rhombohedral MgCoMn$_3$O$_8$ (R-3m, #166)
functional: r2SCAN+U
depth of the other spin channel's band edge below the valence band maximum: 0.18 eV
opposite-spin CBM relative to the overall CBM: 0.55 eV

rhombohedral MnInGaS$_4$ (R3m, #160), calculated at 300 K
functional: r2SCAN+rVV10
phonon frequency below which 50% of the heat is carried: 52 cm-1
phonon frequency below which 90% of the heat is carried: 110 cm-1

hexagonal lutetium manganite (P6$_3$cm, #185)
functional: DFT (r2SCAN)
Curie-Weiss temperature θ$_{CW}$: -284 K

tetragonal CaIr$_2$Al$_2$ (P4/mbm, #127)
functional: DFT (r2SCAN)
calcium 3d density of states at the Fermi energy per eV per calcium atom: 0.10
iridium 5d density of states at the Fermi energy per eV per iridium atom: 0.27
aluminum 3p density of states at the Fermi energy per eV per aluminum atom: 0.21

orthorhombic Ba$_2$FeScO$_5$ (Cmc2$_1$, #36)
functional: r2SCAN+U
maximum integrated spin magnetization within an atomic sphere: 3.66 μ_B
stabilization energy of the best altermagnetic state over the best competing magnetic state: -89 meV per magnetic atom

TaB2 on InGaP2(001)
functional: r2SCAN with HSE06 band edges
remark: this method failed a lab check: a barrier's change between two contacts on one III–V crystal; this method failed a lab check: a barrier's change between two nitrides or other such compounds on Si or Ge
n-SBH: 0.63 eV
p-SBH: 1.10 eV

LaGaOS2 (Pbcm), (111) surface, ending in GaS2 over O
functional: DFT (r2SCAN)
Δz of surface Ga (positive away from the slab center): -0.03 Å

monoclinic YNbO$_4$(22-1)/GaSe(0001) (P6$_3$/mmc) interface
functional: r2SCAN+rVV10
interfacial work of separation: 0.324 J m⁻²
d$_{min}$ (film–substrate): 2.83 Å
interface dipole potential step ΔV: 0.138 eV

orthorhombic ordered Cd$_{0.5}$Mg$_{0.5}$Se (Pmmn, #59), lattice fixed to that of PbMgSe$_2$
functional: rev-vdW-DF2
spectral reflectance at 589 nm: 34.14 %
refractive index at 589 nm: 3.172
refractive index at 193 nm: 1.849
k (193 nm): 1.642

Si(S$_{0.111}$Se$_{0.889}$)$_2$ (Ibam, #72), chemically disordered alloy
functional: hybrid DFT (HSE06)
separation between the VBM and the conduction-band edge close to wave vector (0, 1, 0.17): 2.80 eV

trigonal BaSn$_2$Te$_3$ (P-3m1, #164), -1.2% uniaxial strain parallel to [0001]
functional: DFT-PBEsol
average volume per atom: 34.5 Å3/atom

tetragonal HgInAsSe (P-4m2, #115), (001) surface
functional: r2SCAN+rVV10
surface ionization potential (IP): 4.73 eV

hexagonal Cu$_3$Au$_3$Ga (P6$_3$/m, #176)
functional: DFT (r2SCAN)
(ρλ)_max (worst transport axis): 15.4 ×10⁻¹⁶ Ω m²

Li8N2Te (I41md), Te on N's site, in the growth that favours it most
functional: r2SCAN with HSE06 band edges
remark: further charges may be stable
midgap formation energy: 2.26 eV

cubic NiZnSb (F-43m, #216)
functional: DFT (r2SCAN)
lowest antisite pair formation energy: 1.28 eV

rhombohedral ordered Sr$_2$NBr$_{0.5}$I$_{0.5}$ (R-3m, #166)
functional: TPSS
computed VBM–CBM gap: 1.93 eV